Within DFT-r2SCAN, NiIn4Nb5O20 in P2/c is found to have a unit-cell volume (60 atoms) of 709.2 Å³ and a volume per atom of 11.82 Å³.
AgAl7 in Cmmm was studied in PET-MAD-S 1.6 (machine-learned potential), where its unit cell volume (16 atoms) equals 255.8 Å³.
Within DFT-PBEsol, Zn2SiO4 in Fd-3m is found to have a unit cell volume of 543.6 Å³ and a number of formula units Z of 8.
Within PET-OMat-S (machine-learned potential), MnCo5Ga6 in Immm is found to have a unit cell volume of 294.2 Å³ and a number of formula units Z of 2.
Mn2PdNi3 in P2/m was studied in DFT-r2SCAN, where its unit-cell volume equals 74.49 Å³ and its number of atoms in the cell equals 6.
CuInSiTe4 in I-4 was studied in DFT-r2SCAN, where its unit-cell volume (14 atoms) equals 430.6 Å³.
hcp Ti was studied in MEAM (force field), where its cell volume equals 34.70 Å³, its number of atoms in the cell equals 2 and its volume per atom equals 17.35 Å³.
Within r²SCAN+rVV10, MgAuGa in P-62m is found to have a cell volume of 157.0 Å³ and a number of atoms in the cell of 9.
Within DFT-r2SCAN, La4Sb3S in P2/c is found to have a volume of the unit cell (Z = 2) of 525.9 Å³ and a volume per atom of 32.87 Å³.
wurtzite SiGe in P63mc was studied in DFT-PBE, where its unit cell volume equals 87.67 Å³ and its number of atoms in the cell equals 4.
Within DFT (LDA), LaZn2Ge2 in P-3m1 is found to have a conventional cell volume (Z = 1) of 103.8 Å³ and a volume per atom of 20.77 Å³.
Within DFT-PBE, Pb2SnZrO6 in Fm-3m is found to have a volume of the conventional unit cell of 572.7 Å³, a number of atoms in the cell of 40 and a volume per atom of 14.32 Å³.
InBNP in R3m was studied in PBE+D3, where its volume of the conventional unit cell (hexagonal axes, 12 atoms) equals 166.6 Å³ and its volume per atom equals 13.88 Å³.
Within DFT-r2SCAN, Mg13Mn in C2/m is found to have a unit cell volume (28 atoms) of 621.3 Å³.
Pt2CoAl4 in P4/mmm was studied in MACE-MPA-0 (machine-learned potential), where its unit cell volume (7 atoms) equals 104.8 Å³.
Within r²SCAN+U, Na5Cu3HAs4O16 in P-1 is found to have a unit cell volume (Z = 1) of 358.1 Å³.